Calculated properties

With r2SCAN shifted to the HSE06 gap, we obtain for cubic LiAlCr4S8 (F-43m, cubic) a direct contribution to the absorption coefficient at 589 nm of 0.00 per μm and an ideal solar cell efficiency for a 0.5 μm thick absorber with direct absorption only of 5.9 %.